DFT results

We ran r2SCAN meta-GGA on the Mg-Nb-Pd compound MgNbPd₂ (P4/mmm, #123) and found that its calculated band gap is 0.00 eV.
When RbCeS₂ (rubidium cerium sulfide) (R3̄m, #166) is calculated with r2SCAN+rVV10, the convex hull distance ΔE_hull is 0.0 meV atom⁻¹, the cohesive energy is 4.96 eV/atom and the mass density is 4.06 g/cm^3.
When F as an interstitial at the interface of ScSi(010) on Si(001) (1.69×10¹⁴ per cm²) is calculated with r2SCAN meta-GGA (remark: an idealized interface; this method failed its lab check), the segregation energy relative to bulk silicon is -2.22 eV, the energy of segregation to the interface from within ScSi is 0.09 eV and the E(impurity in ScSi) − E(impurity in Si) is -2.31 eV.
When Mg substituting for Y (Mg_Y) in hexagonal yttrium oxide sulfide is calculated with DD-RSH-CAM (remark: further charges may be stable), the acceptor ionization energy (0/-) is 0.66 eV and the (0/-) CTL below the CBM is 4.22 eV.
When InGa3Se4 (P63mc) is calculated with r2SCAN meta-GGA, the mean atomic volume is 26.9 A^3/atom.
When LaTe (P63/mmc) is calculated with r2SCAN+rVV10, the reflectance at 450 nm is 23 %, the reflectance at 550 nm is 16 %, the reflectance at 633 nm is 15 % and the reflectance at 650 nm is 15 %.
We ran r2SCAN+rVV10 on tetragonal bismuthyl bromide (P4/nmm, #129) and found that its exfoliation energy (E_exf) is 19.7 meV/Å², its monolayer ionization potential is 7.556 eV, its net sheet magnetisation of a free-standing layer is 0 μB per nm², its calculated offset of the lowest direct gap above the band gap Eg in a free-standing single layer is 0.56 eV and its calculated band gap increase from bulk to freestanding monolayer is 0.34 eV.
When Ca2Au3InGa4 (P-4m2) is calculated with r2SCAN meta-GGA, the heat of formation is -0.57 eV/atom.